First-principles data

According to DFT (PBEsol), GeC7 (P-43m, no. 215) has a volume of the unit cell of 57.18 Å³, a number of atoms in the cell of 8 and a volume per atom of 7.148 Å³.
At the DFT (r2SCAN) level, 2H delafossite CuCrO2 shows a volume of the conventional unit cell (Z = 2) of 86.56 Å³.
According to MACE-MPA-0 (machine-learned potential), TiTaAl4 (Cmcm, no. 63) has a volume of the conventional unit cell of 379.2 Å³ and a number of formula units Z of 4.
At the MACE-MPA-0 (machine-learned potential) level, MoCo2 (Cmcm, no. 63) shows a conventional cell volume of 145.0 Å³ and a number of formula units Z of 4.
According to DFT (r2SCAN), ZrScAg2Ga2 (C2/m, no. 12) has a unit cell volume of 220.9 Å³, a number of formula units Z of 2 and a volume per atom of 18.41 Å³.
At the r²SCAN+rVV10 level, BiOS (Cmce) shows a unit cell volume (24 atoms) of 434.6 Å³ and a volume per atom of 18.11 Å³.
According to PET-OMat-S (machine-learned potential), CrNbCN (R3m) has a unit cell volume (hexagonal axes, 12 atoms) of 121.7 Å³.
At the DFT (PBEsol) level, Al4PAs3 (P3m1, no. 156) shows a volume of the unit cell of 177.7 Å³, a number of formula units Z of 1 and a volume per atom of 22.22 Å³.
At the DFT (r2SCAN) level, W4NbMo3 (Cm) shows a unit cell volume (16 atoms) of 256.4 Å³.
At the r²SCAN+rVV10 level, TiSbTe4 (C2/m) shows a volume of the unit cell (Z = 4) of 758.6 Å³.
At the DFT (r2SCAN) level, AgCrTe2 (Cm, no. 8) (remark: not the ground state) shows a cell volume (Z = 2) of 209.7 Å³.
At the DFT (PBEsol) level, Co2PtAl4 (C2/m, no. 12) shows a volume of the conventional unit cell of 187.3 Å³ and a number of atoms in the cell of 14.
According to rigid-ion Morse (force field), Ba3SiO5 (I4/mcm, no. 140) has a cell volume V (36 atoms) of 611.4 Å³ and a volume per atom of 16.98 Å³.
According to MACE-MPA-0 (machine-learned potential), TaPd2Au6 (C2/m, no. 12) has a unit cell volume (18 atoms) of 310.7 Å³.
At the DFT (PBEsol) level, Na5AuCl4 (C2/m, no. 12) shows a unit cell volume (Z = 2) of 456.6 Å³.
At the MACE-MPA-0 (machine-learned potential) level, Ca2Ru2Zn (Immm) shows a volume of the unit cell (10 atoms) of 213.3 Å³.
At the DFT (PBE) level, CaTiO3 (R-3, no. 148) shows a volume of the unit cell (hexagonal axes) of 373.1 Å³ and a number of atoms in the cell of 30.
According to DFT (PBEsol), Sr2CaTcO6 (I4/m) has a unit-cell volume (20 atoms) of 267.2 Å³.
According to DFT (PBEsol), Cu2CdSiSSe3 (Cm, no. 8) has a unit-cell volume of 337.9 Å³ and a number of atoms in the cell of 16.
At the SOGGA level, TiMoCN (P4mm, no. 99) shows a unit cell volume of 77.80 Å³, a number of formula units Z of 2 and a volume per atom of 9.725 Å³.
At the hybrid DFT (HSE06) level, ZnPt2O5 (Pmn2_1, no. 31) shows a unit cell volume of 172.8 Å³ and a number of atoms in the cell of 16.
According to PET-OMat-S+D3(BJ) (machine-learned potential), 2H-SnS2 has a volume of the unit cell (3 atoms) of 67.83 Å³.
At the PET-OMat-S (machine-learned potential) level, Zr4Ga3Si5 (Cm) shows a unit-cell volume of 419.6 Å³ and a number of atoms in the cell of 24.
At the DFT (r2SCAN) level, Sr2NiGa5Si (Pmma, no. 51) shows a unit cell volume of 1488 Å³ and a number of atoms in the cell of 72.